[DFT (r2SCAN)] SrB2C2 [P4/mbm]: volume of the conventional unit cell = 119.1 Å³, number of atoms in the cell = 10
[DFT-PBEsol] Cu1 S4 Sn2 Y1 [No. 10]: unit cell volume = 169.3 Å³, number of formula units Z = 1, volume per atom = 21.16 Å³
[DFT (r2SCAN)] Mn3 Ni1 [No. 123]: cell volume (Z = 1) = 54.04 Å³
[rev-vdW-DF2] Pd1 S3 Si1 [No. 12]: volume of the unit cell (20 atoms) = 415.2 Å³
[EAM (force field)] Ni3Al4 [C2/m]: unit cell volume (14 atoms) = 194.6 Å³
[SevenNet-l3i5 (machine-learned potential)] C1 Hf1 Si1 V1 [No. 160] (remark: doubtful: it relaxed to a cell whose proportions differ from the given one's by over 8%): unit cell volume (hexagonal axes) = 161.7 Å³, number of formula units Z = 3
[hybrid DFT (HSE06)] In1 Li1 O7 P2 [No. 4]: unit cell volume (Z = 2) = 282.0 Å³
[DFT (r2SCAN)] Au2BeInAl [P63mc]: cell volume = 184.8 Å³, number of formula units Z = 2, volume per atom = 18.48 Å³
[GFN1-xTB (tight binding)] TiSi7C8 [P3m1]: unit cell volume = 180.3 Å³, number of formula units Z = 1
[DFT (r2SCAN)] B1 N1 Sc1 Ti1 [No. 63]: conventional cell volume (16 atoms) = 176.8 Å³, volume per atom = 11.05 Å³
[hybrid DFT (HSE06)] Cs2 Sn1 Te4 Zn2 [No. 12]: volume of the conventional unit cell (18 atoms) = 659.5 Å³
[vdW-DF-cx] ordered MgS0.6Se0.2Te0.2 [No. 44]: unit cell volume (20 atoms) = 507.5 Å³, volume per atom = 25.38 Å³